Task: estimate the r²SCAN result for SrMn3O4 (space group Pm-3m).
Answer: unit cell volume 100.2 Å³ and number of formula units Z 1

Q: What does r2SCAN+rVV10 give for TcZn₂CdMg₁₂Te₁₆ (space group I4̄2m, tetragonal)?
A: The unit cell volume (64 atoms) is 2097 Å³.

Q: What does r²SCAN give for ordered Cd₀.₂Hg₀.₈S₀.₂Te₀.₈ (space group Imm2, orthorhombic)?
A: The volume of the conventional unit cell is 667.0 Å³ and the number of atoms in the cell is 20.

Task: estimate the r²SCAN result for AlOsCoMn (space group F4̄3m, cubic).
Answer: conventional cell volume 202.9 Å³ and number of formula units Z 4

Q: What does PET-OMat-S (machine-learned potential) give for copper cadmium tin selenide (space group Pmm2, orthorhombic)?
A: The unit cell volume (Z = 1) is 203.8 Å³ and the volume per atom is 25.47 Å³.

Q: What does GGA-PBEsol give for ScAcLi₄Na₂P₄ (space group C2/m, monoclinic)?
A: The conventional cell volume is 430.7 Å³, the number of atoms in the cell is 24 and the volume per atom is 17.95 Å³.

Q: What does r²SCAN give for Au₄TiMg (space group Cmmm, orthorhombic)?
A: The unit cell volume is 204.3 Å³ and the number of formula units Z is 2.

Task: estimate the MACE-MPA-0 (machine-learned potential) result for Zn₃CaBa₂O₃S₃ (space group R3, rhombohedral).
Answer: unit cell volume (hexagonal axes, Z = 3) 739.7 Å³

Task: estimate the MACE-MPA-0 (machine-learned potential) result for Cu₃Ag₇ (space group P4/mmm, tetragonal).
Answer: unit cell volume 162.5 Å³ and number of formula units Z 1

Task: estimate the DFT-LDA result for TiZrHf₂O₈ (space group Amm2, orthorhombic).
Answer: cell volume V 248.1 Å³, number of formula units Z 2 and volume per atom 10.34 Å³

Task: estimate the r²SCAN result for YCeB₈ (space group Cmmm, orthorhombic).
Answer: volume of the conventional unit cell (Z = 4) 413.2 Å³

Task: estimate the r²SCAN result for IrCo₄Y (space group P6̄m2, hexagonal).
Answer: unit cell volume (Z = 1) 87.96 Å³

Q: What does r²SCAN give for Al₃GaCo₃ (space group R3̄m, rhombohedral)?
A: The cell volume (hexagonal axes, 21 atoms) is 269.2 Å³.

Task: estimate the GGA-PBE result for FeCo4 (space group Pnma).
Answer: volume of the unit cell 221.0 Å³ and number of atoms in the cell 20

Q: What does LAK give for Si₃Sn (space group Fm3̄m, cubic)?
A: The unit cell volume is 281.7 Å³, the number of formula units Z is 4 and the volume per atom is 17.60 Å³.

Task: estimate the r2SCAN+D4 result for GaAl₂Tl₃Se₅Te (space group Cm, monoclinic).
Answer: volume of the conventional unit cell (24 atoms) 695.6 Å³ and volume per atom 28.98 Å³

Task: estimate the HSE06+D3 result for Ge₂P₂Se₆ (space group R3̄, rhombohedral).
Answer: volume of the unit cell (hexagonal axes, Z = 3) 711.3 Å³

Q: What does PET-OMat-S (machine-learned potential) give for GdRbS2 (space group R-3m)?
A: The unit cell volume (hexagonal axes) is 340.6 Å³ and the number of atoms in the cell is 12.

Task: estimate the SevenNet-0 (machine-learned potential) result for Co2CdSi (space group Cmmm).
Answer: unit cell volume (Z = 2) 103.9 Å³

Task: estimate the r2SCAN+rVV10 result for Li2HgBr4 (space group I-4).
Answer: unit cell volume (14 atoms) 391.7 Å³

Task: estimate the r²SCAN result for AuYO₂ (space group R3̄m, rhombohedral).
Answer: volume of the unit cell (hexagonal axes) 198.0 Å³, number of formula units Z 3 and volume per atom 16.50 Å³

Task: estimate the r²SCAN result for ReWTa₂ (space group Fm3̄m, cubic).
Answer: cell volume (Z = 4) 263.5 Å³

Q: What does vdW-DF-cx give for AlRe₂Si₂ (space group I4/mmm, tetragonal)?
A: The cell volume is 133.9 Å³ and the number of formula units Z is 2.

Task: estimate the r²SCAN result for In2BiSb (space group P4mm) (remark: doubtful: it relaxed to a cell whose proportions differ from the given one's by over 8%).
Answer: volume of the unit cell (Z = 1) 123.4 Å³